* D019 Ni3In: r2SCAN+rVV10 total spin moment 0.00 μB/formula unit
* Ca5B3N6 (Im-3m): r2SCAN+rVV10 total spin moment 0.00 μB/formula unit
* TlCuCoWO6 (P-1): r2SCAN+U total spin moment 0.00 μB/formula unit
* SnMoO4 (I41md): HSEsol total spin moment 2.00 μB/formula unit
* Zr2Ni3Si4 (Cmce): GGA-PBE total spin moment 0.00 μB/formula unit
* MgAgAs-type TmAuSn: HSE03 (remark: other calculations of this phase find no net moment) total spin moment 1.78 μB/formula unit
* Zr2SnB2 (Cmmm): r²SCAN total spin moment 0.00 μB/formula unit
* Pd12Au3In (P4/mmm): r²SCAN total spin moment 0.35 μB/formula unit
* NiPt2Zn (P4/mmm): WC total spin moment 0.00 μB/formula unit
* NbTe2 (P63/mmc): r2SCAN+rVV10 total spin moment 0.89 μB/formula unit
* Pd5Ag2Si3 (Cm): r²SCAN total spin moment 0.00 μB/formula unit
* KTa2W4N8 (Pmm2): r²SCAN total spin moment 0.00 μB/formula unit